Computed values

* H2ILa (R-3m, #166): r²SCAN+rVV10 unit cell volume (hexagonal axes) 499.1 Å³, number of formula units Z 6
* AsCHfTi (P3m1, #156): revTPSS unit cell volume (Z = 1) 58.10 Å³
* CdC6O2N10H8 (Fdd2, #43): r²SCAN+rVV10 unit cell volume (216 atoms) 2290 Å³
* AsGa2Sb (P4/nmm, #129): PET-OMat-S (machine-learned potential) unit cell volume 180.3 Å³, number of formula units Z 2, volume per atom 22.54 Å³